First-principles data

Q: What does r²SCAN give for orthorhombic NaCuZr2Se5 (sodium copper zirconium selenide) in Cmcm, No. 63?
A: The electron density of states mass is 1.7 m_e, the effective density of conduction states at 300 K is 5.5e+19 per cm³, the distance to the next conduction band is 0.00 eV, the hole mass is 0.47 m_e, the hole density of states mass is 0.94 m_e and the effective density of valence states at 300 K is 2.3e+19 per cm³.

Task: estimate the r²SCAN result for Ga2TiO5 in Cmcm.
Answer: mean Bader basin volume (Ga) 7.3 Å³, mean Bader basin volume (Ti) 7.1 Å³ and mean Bader basin volume (O) 13.4 Å³

Q: What does optPBE-vdW give for neutral interstitial Sc in orthorhombic Sc-Ni-Cu compound Sc2Ni5Cu5 in Pmmm, No. 47 (24-atom cell, from the pure elements) (remark: doubtful: it includes the strain energy of another functional's geometry)?
A: The defect formation energy is 1.1 eV.

Task: estimate the r²SCAN result for the (001) surface of L10 PtZn in P4/mmm (ending in half a plane of Zn over Pt).
Answer: surface energy 1.8 J/m2

Q: What does r²SCAN give for the (100) face of orthorhombic ordered Mg0.5Zn0.5S in Pna21, No. 33 (MgZnS2-terminated, with MgZnS2 beneath)?
A: The filled surface states above valence top is 0.16 eV and the tensile surface stress averaged over directions is 0.0 N/m.

Task: estimate the r²SCAN result for Zr4CO in P2/m.
Answer: electrons per atom (filled shells, Zr 4d) 2.8, band centre from the Fermi level (filled shells, Zr 4d) -1.88 eV, electrons per atom (filled shells, C 2p) 3.3, band centre from the Fermi level (filled shells, C 2p) -3.42 eV, electrons per atom (filled shells, O 2p) 4.9 and band centre from the Fermi level (filled shells, O 2p) -6.76 eV

Q: What does r²SCAN give for W2B/InAs(110)?
A: The interface energy is 2.01 J/m².

Q: What does r²SCAN give for rhombohedral La-Nd-Co compound LaNdCo2 in R3m, No. 160 (remark: 4f moments left out)?
A: The net moment is 0.0 μB/atom.

Q: What does r²SCAN give for tetragonal FLaPRh in P4/nmm, No. 129?
A: The interband ε2 (0.5 eV) is 31, the interband ε2 (0.75 eV) is 21, the interband ε2 (1 eV) is 15, the interband ε2 (1.25 eV) is 8.1, the interband ε2 (1.5 eV) is 8.9 and the interband ε2 (2 eV) is 12.

Task: estimate the r2SCAN+SOC result for monoclinic Co-Ni-Pt compound CoNi3Pt in P21/m, No. 11.
Answer: spin magnetisation 0.92 T

Task: estimate the r2SCAN with HSE06 band edges result for antisite Ho on the Pr sublattice in monoclinic PrHo3S6 (praseodymium holmium sulfide) in P21/m, No. 11 (in the growth that favours it most).
Answer: formation energy with Fermi level in mid gap 0.27 eV

Task: estimate the r2SCAN+U result for tetragonal Li2VF6 (lithium vanadium fluoride) in P42/mnm, No. 136 (remark: without LO-TO splitting).
Answer: top optical phonon 694 cm-1

Task: estimate the r²SCAN result for monoclinic HfCo3Si2 (hafnium cobalt silicide) in C2/m, No. 12.
Answer: states at Fermi level with spin-orbit coupling 0.41 per eV per atom and cohesive energy with spin-orbit coupling 5.43 eV/atom

Q: What does r2SCAN+SOC give for tetragonal RbKAu2F8 (rubidium potassium gold fluoride) in I-4, No. 82?
A: The valence spin splitting is 240 meV and the conduction spin splitting is 0.00 meV.

Q: What does r2SCAN+U give for Ce2O7Ti2 pyrochlore?
A: The mean electron mass is 1.40 m_e.

Task: estimate the r2SCAN+rVV10 result for Ba6TeSe3S2 in C2/m (at 300 K).
Answer: lattice thermal conductivity 3.2 W/(m K), isotopically pure lattice thermal conductivity 3.2 W/(m K), lattice thermal conductivity in 100 nm grains 2.1 W/(m K), lattice thermal diffusivity 2.8 mm²/s, isochoric heat capacity 1.12 MJ/(m³ K) and heat capacity weighted anharmonic linewidth percent of frequency 2.0

Task: estimate the r²SCAN result for NbGaAl in Cmcm.
Answer: volume 16 Å³/atom

Task: estimate the r²SCAN result for tetragonal GePt4Si2SnSr2 in P-4m2, No. 115 (at 4 GPa).
Answer: change in volume -3.108 %

Task: estimate the r²SCAN result for orthorhombic Ni-Ru-Ga compound Ni5RuGa6 in Cmmm, No. 65.
Answer: plasma frequency 4.78 eV, rms Fermi velocity 5.04 ×10⁵ m/s, resistivity times mean free path 11.7 ×10⁻¹⁶ Ω m², lowest plasma frequency 4.37 eV, highest plasma frequency 5.46 eV and resistivity times mean free path along best axis 9.55 ×10⁻¹⁶ Ω m²

Q: What does r²SCAN give for monoclinic Ag4Ge2HgS7 in Cc, No. 9?
A: The vibrational free energy (50 K) is 31 meV/atom, the vibrational free energy (100 K) is 24 meV/atom, the vibrational free energy (200 K) is -1 meV/atom, the vibrational free energy (298 K) is -36 meV/atom, the vibrational free energy (600 K) is -186 meV/atom and the vibrational free energy (1000 K) is -444 meV/atom.

Task: estimate the GGA-PBEsol result for hexagonal Y-Ni-In-Al compound Y3NiIn2Al3 in P-62m, No. 189.
Answer: elastic constant C33 136.4 GPa, elastic constant C44 82.11 GPa, Poisson's ratio (Hill average) 0.227, longitudinal speed of sound in a polycrystal 5.296 km/s, transverse speed of sound in a polycrystal 3.149 km/s and elastic Debye temperature 377.3 K

Task: estimate the r2SCAN+U result for tetragonal Ag3Ni2F7 (silver nickel fluoride) in I4/mmm, No. 139.
Answer: Neel temperature 132 K, mean field temperature 251 K, Curie Weiss temperature -264 K, magnon bandwidth 65 meV and fastest magnon speed 25 km/s

Q: What does HSE give for orthorhombic SSe3SnZr in Pmn21, No. 31?
A: The computed least direct gap is 0.94 eV, the computed band gap with spin-orbit coupling is 0.39 eV and the computed least direct gap with spin-orbit coupling is 0.83 eV.

Q: What does r2SCAN with HSE06 band edges give for N on O's site in Ga3AlO6 in R-3 (site 18f at 0.0 0.3 0.38, in the growth that favours it most) (remark: further charges may be stable)?
A: The formation energy with Fermi level in mid gap is 2.51 eV.

Task: estimate the r2SCAN+rVV10 result for monoclinic Tl3Bi2PuS6 (thallium bismuth plutonium sulfide) in C2/m, No. 12.
Answer: electrons per atom (filled shells, Tl 6s) 1.9, band centre from the valence band top (filled shells, Tl 6s) -4.87 eV, electrons per atom (filled shells, Tl 6p) 0.9, electrons per atom (filled shells, Bi 6s) 2.0, band centre from the valence band top (filled shells, Bi 6s) -10.47 eV and electrons per atom (filled shells, Bi 6p) 2.1

Task: estimate the r²SCAN result for BaSrZnSe3 in Pnma.
Answer: r2SCAN gap without the coupling 2.28 eV

Task: estimate the r2SCAN+U result for monoclinic SnMoF5 (tin molybdenum fluoride) in C2/c, No. 15.
Answer: computed least direct gap slope with log volume 1.05 eV, log moment slope with log volume 0.01 and hydrostatic bulk modulus 22.2 GPa

Q: What does r²SCAN give for tetragonal Zr-Pt-Cu compound ZrPtCu in I4mm, No. 107?
A: The absorption of a small sphere in water (400 to 700 nm) is 10 μm²/μm³ and the absorption of a small sphere in water (700 to 1350 nm) is 4.5 μm²/μm³.

Task: estimate the r²SCAN result for La8RuZn2 in C2/m (remark: metallic, and in good metals electrons carry most of the heat).
Answer: bulk over shear modulus 2.65, longitudinal sound speed 2.63 km/s, transverse sound speed 1.32 km/s, mean sound speed 1.48 km/s, Debye temperature 140 K and minimum lattice thermal conductivity 0.30 W/(m K)

Q: What does r2SCAN+rVV10 give for triclinic C24H16CoN10Se2 in P-1, No. 2?
A: The mean electron mass is 9.40 m_e.

Q: What does r²SCAN give for trigonal Sc-Rh-Ga compound Sc2Rh3Ga in P-3m1, No. 164?
A: The density of states within about 0.4 eV of the Fermi level is 0.272 states/eV per atom.

Q: What does r2SCAN+U+rVV10 give for Pm2MnCl8 in C2/m?
A: The electron mass (along b) is 0.92 m_e, the electron mass (normal to the ab plane) is 2.2 m_e and the electron mass (along a) is 13 m_e.